Q: What does r2SCAN meta-GGA give for Ra2AcNbO6 (space group #12)?
A: The field gradient Vzz (Ra) is -10.1 ×10²¹ V/m², the field gradient's asymmetry (Ra) is 0.89, the field gradient Vzz (Ac) is -10.8 ×10²¹ V/m², the field gradient's asymmetry (Ac) is 0.67, the field gradient Vzz (Nb) is -0.59 ×10²¹ V/m² and the field gradient's asymmetry (Nb) is 0.83.

Q: What does r²SCAN with HSE06 band edges give for a vacant oxygen site in Bi2W2O9 (space group #60) (on the 8d position, fractional coordinates 0.25, 0.01, 0.41) (remark: further charges may be stable)?
A: The zero phonon line (hole capture at charge 0) is 2.57 eV, the relaxation energy (hole capture at charge 0) is 0.92 eV, the mean phonon energy (hole capture at charge 0) is 47 meV, the classical barrier to nonradiative capture (hole capture at charge 0) is 0.74 eV, the emission peak if radiative (hole capture at charge 0) is 1.65 eV and the emission width at 300 K (hole capture at charge 0) is 0.58 eV.

Q: What does r2SCAN meta-GGA give for BiScTeO6 (space group #163) (at a temperature of 600 K)?
A: The lattice thermal conductivity within one 100 nm grain (a) is 1.9 W/(m K), the lattice thermal conductivity within one 100 nm grain (b) is 1.9 W/(m K) and the lattice thermal conductivity within one 100 nm grain (c) is 1.7 W/(m K).

Task: estimate the r2SCAN meta-GGA result for RhPt2Zn (space group #123).
Answer: permittivity at 633 nm (ε1) -19 and permittivity at 633 nm (ε2) 19